Ba2Sr2V2O9 [P6_3/m, #176] was studied in PBE+U, where its total magnetic moment equals 0.00 μB per formula unit.
Within rMS-RPBEl, RuPt3Ni2 [P3m1, #156] (remark: another spin order may be lower) is found to have a total magnetic moment of 2.37 μB per formula unit.
NHCl [Cm, #8] was studied in r²SCAN+rVV10, where its total magnetic moment equals 0.00 μB per formula unit.
RbKMo2F6 [I4/mmm, #139] was studied in r²SCAN+U, where its total magnetic moment equals 0.00 μB per formula unit.
FeNi5Sb [P4/mmm, #123] was studied in r²SCAN, where its total magnetic moment equals 0.00 μB per formula unit.
Within r²SCAN+rVV10, Cd2Se3S [P21] is found to have a total magnetic moment of 0.00 μB per formula unit.
Within r²SCAN, KRuIrO6 [P312, #149] is found to have a total magnetic moment of 0.00 μB per formula unit.
NaLiS3 [P-1, #2] was studied in r²SCAN, where its total magnetic moment equals 0.00 μB per formula unit.